crystal & symmetry & system & theory & remark & result & observed \\
\hline
tetragonal MgBeSi2P4 & I-4 & - & DFT (r2SCAN) & - & electron Frohlich coupling 0.208; electron polaron binding 13 meV; electron polaron mass 0.40 m_e; hole Frohlich coupling 0.295; hole polaron binding 18 meV; hole polaron mass 0.75 m_e & - \\
monoclinic La4AsSeS2 & P2/m & - & r²SCAN+rVV10 & - & shear modulus 43.6 GPa; Young's modulus 111 GPa; Poisson ratio 0.27; density 5.95 g/cm³; hydrostatic bulk modulus 79.8 GPa; universal anisotropy index 1.8 & - \\
VCr2Cu & P4/mmm & - & DFT (r2SCAN) & - & density 6.84 g/cm³; energy above competing phases 226 meV/atom; cohesive energy 3.66 eV/atom; states at Fermi level 0.99 per eV per atom & - \\
(201)-oriented orthorhombic AgIn2I3 surface & Pnma & - & r²SCAN+rVV10 & - & surface energy 0.24 J/m² & - \\
ZnGa2GeN4 & I-42m & (103) surface & DFT (r2SCAN) & - & surface energy 2.39 J/m² & - \\
orthorhombic LiAgHgCl4 & Imma & - & DFT (r2SCAN) & - & energy above hull 28 meV/atom; cohesive energy 2.53 eV/atom; density 4.56 g/cm³; formation energy with spin-orbit coupling -1.085 eV/atom & - \\
CuHf4S8 & F-43m & - & DFT (r2SCAN) & - & interband ε2 (0.5 eV) 0.64; interband ε2 (0.75 eV) 0.41; interband ε2 (1 eV) 0.58; interband ε2 (1.25 eV) 0.72; interband ε2 (1.5 eV) 1.1; interband ε2 (2 eV) 1.5 & - \\
SnSiGe4N8 & Pm & - & PET-OMAD-S+D3(BJ) (machine-learned potential) & - & bulk modulus 143 GPa & - \\
rock-salt TiN & Fm-3m & - & PBE0 & - & Debye temperature 962 K & Debye temperature = 636 K (B1, calorimetric, computed per mole of metal atoms only, low-temperature specific heat) \\
Ca2P2Se6 & P21/c & - & DFT (r2SCAN) & - & static dielectric constant 11.3 & - \\
orthorhombic Au3GaO4 & Cmmm & - & DFT (r2SCAN) & - & net magnetic moment 0.00 μB per atom & - \\
hexagonal LaAgZn3 & P6_3/mmc & - & DFT (r2SCAN) & - & absorption of a small sphere in water (400 to 700 nm) 22 μm²/μm³; absorption of a small sphere in water (700 to 1350 nm) 4.3 μm²/μm³ & - \\
(100)-oriented tetragonal CaPt2Ga2 surface & I4/mmm & 8.2 Å thick film & DFT (PBEsol) & - & work function 3.91 eV & - \\
tetragonal TaMnNi2 & P4/mmm & - & PBEsol+SOC & - & density of states within about 0.2 eV of the Fermi level 0.563 states/eV per atom; largest spin moment on one atom 1.828 μB; largest orbital moment on one atom, in size 0.023 μB & - \\
rock-salt aluminum nitride & - & C replacing N, at the defect's most favorable μ limit & r²SCAN with HSE06 band edges & - & formation energy with Fermi level in mid gap 0.37 eV & - \\
Ba2MgC6O6N6 & R-3 & holes & r²SCAN+SOC & The holes are so heavy that they may hop rather than move in bands, which the calculation assumes & Seebeck coefficient at 900 K (doping 1e+18 per cm³) 862 μV/K; Seebeck coefficient at 900 K (doping 1e+19 per cm³) 664 μV/K; Seebeck coefficient at 900 K (doping 1e+20 per cm³) 466 μV/K; Seebeck coefficient at 900 K (doping 1e+21 per cm³) 266 μV/K & - \\